First-principles data

According to r2SCAN, trigonal PdCrIrO$_{6}$ (P$\bar{3}$1c, No. 163) has a hull distance of 80 meV atom⁻¹, a cohesive energy of the solid of 4.66 eV atom⁻¹, a DOS(E$_{F}$) of 0.27 per eV per atom, a γ$_{band}$ of 5.67 mJ/(mol K²), a density of 8.06 g/cm³ and a formation energy with SOC of -1.144 eV atom⁻¹.
According to r2SCAN, tetragonal NbV$_{2}$Mn$_{3}$ (P4/mmm, No. 123) has a hull distance of 14 meV atom⁻¹, a cohesive energy of the solid of 4.39 eV atom⁻¹, a DOS(E$_{F}$) of 0.45 per eV per atom, a γ$_{band}$ of 6.36 mJ/(mol K²) and a density of 7.05 g/cm³.
At the r2SCAN level, Ti6NbIn5 (Cmmm) shows a hull distance of 40 meV atom⁻¹, a cohesive energy of the solid of 4.08 eV atom⁻¹, a DOS(E$_{F}$) of 0.77 per eV per atom, a γ$_{band}$ of 21.8 mJ/(mol K²) and a density of 6.98 g/cm³.
At the r2SCAN level, Ti2NiAl (P4/mmm) shows a hull distance of 86 meV atom⁻¹, a cohesive energy of the solid of 4.78 eV atom⁻¹, a DOS(E$_{F}$) of 0.61 per eV per atom, a γ$_{band}$ of 5.76 mJ/(mol K²) and a density of 5.11 g/cm³.
At the r²SCAN+rVV10 level, orthorhombic La$_{5}$Ag$_{2}$N$_{2}$ (Ima2, No. 46) shows a hull distance of 70 meV atom⁻¹, a cohesive energy of the solid of 4.89 eV atom⁻¹, a DOS(E$_{F}$) of 0.73 per eV per atom, a γ$_{band}$ of 15.48 mJ/(mol K²) and a density of 6.39 g/cm³.
According to r2SCAN, rhombohedral LaCuAu$_{4}$In$_{2}$ (R$\bar{3}$m, No. 166) has a hull distance of 62 meV atom⁻¹, a cohesive energy of the solid of 3.74 eV atom⁻¹, a DOS(E$_{F}$) of 0.35 per eV per atom, a γ$_{band}$ of 6.56 mJ/(mol K²), a density of 12.18 g/cm³ and a formation energy with SOC of -0.458 eV atom⁻¹.
At the r2SCAN level, orthorhombic Sr$_{3}$CaMg$_{3}$ (Cmmm, No. 65) shows a hull distance of 93 meV atom⁻¹, a cohesive energy of the solid of 1.79 eV atom⁻¹, a DOS(E$_{F}$) of 0.78 per eV per atom, a γ$_{band}$ of 12.88 mJ/(mol K²) and a density of 2.26 g/cm³.
According to r²SCAN+rVV10, triclinic HSeF (P1, No. 1) has a hull distance of 88 meV atom⁻¹, a cohesive energy of the solid of 3.01 eV atom⁻¹, a DOS(E$_{F}$) of 0.003 per eV per atom, a γ$_{band}$ of 0.018 mJ/(mol K²) and a density of 3.61 g/cm³.
According to r2SCAN, cubic YFe$_{4}$As$_{12}$ (Im$\bar{3}$, No. 204) has a hull distance of 25 meV atom⁻¹, a cohesive energy of the solid of 3.65 eV atom⁻¹, a DOS(E$_{F}$) of 0.30 per eV per atom, a γ$_{band}$ of 12.1 mJ/(mol K²) and a density of 7.10 g/cm³.
According to r2SCAN, monoclinic Ba$_{3}$In$_{3}$Sn (C2/m, No. 12) has a hull distance of 100 meV atom⁻¹, a cohesive energy of the solid of 2.97 eV atom⁻¹, a DOS(E$_{F}$) of 0.53 per eV per atom, a γ$_{band}$ of 8.68 mJ/(mol K²), a density of 5.47 g/cm³ and a formation energy with SOC of -0.612 eV atom⁻¹.
At the r2SCAN level, LiPd2Au5 (I4/mmm) shows a hull distance of 25 meV atom⁻¹, a cohesive energy of the solid of 3.59 eV atom⁻¹, a DOS(E$_{F}$) of 0.28 per eV per atom, a γ$_{band}$ of 5.28 mJ/(mol K²), a density of 15.22 g/cm³ and a formation energy with SOC of -0.230 eV atom⁻¹.
At the r2SCAN level, tetragonal Sr$_{2}$Nb$_{5}$O$_{9}$ (P4/mmm, No. 123) shows a hull distance of 17 meV atom⁻¹, a cohesive energy of the solid of 6.62 eV atom⁻¹, a DOS(E$_{F}$) of 0.15 per eV per atom, a γ$_{band}$ of 5.4 mJ/(mol K²) and a density of 6.28 g/cm³.
According to r2SCAN, hexagonal Zr$_{4}$AlPN$_{2}$ (P$\bar{6}$m2, No. 187) has a hull distance of 114 meV atom⁻¹, a cohesive energy of the solid of 6.33 eV atom⁻¹, a DOS(E$_{F}$) of 0.28 per eV per atom, a γ$_{band}$ of 5.36 mJ/(mol K²) and a density of 5.90 g/cm³.
According to r2SCAN, Heusler LiPd$_{2}$Ge has a hull distance of 0.0 meV atom⁻¹, a cohesive energy of the solid of 4.00 eV atom⁻¹, a DOS(E$_{F}$) of 0.41 per eV per atom, a γ$_{band}$ of 3.84 mJ/(mol K²) and a density of 8.88 g/cm³.
According to r2SCAN, orthorhombic MoPt$_{2}$ (Immm, No. 71) has a hull distance of 0.0 meV atom⁻¹, a cohesive energy of the solid of 6.05 eV atom⁻¹, a DOS(E$_{F}$) of 0.60 per eV per atom, a γ$_{band}$ of 4.23 mJ/(mol K²), a density of 17.81 g/cm³ and a formation energy with SOC of -0.372 eV atom⁻¹.
According to r2SCAN, orthorhombic Hf$_{3}$TiN$_{2}$ (Amm2, No. 38) has a hull distance of 35 meV atom⁻¹, a cohesive energy of the solid of 6.91 eV atom⁻¹, a DOS(E$_{F}$) of 0.42 per eV per atom, a γ$_{band}$ of 5.94 mJ/(mol K²), a density of 11.59 g/cm³ and a formation energy with SOC of -1.354 eV atom⁻¹.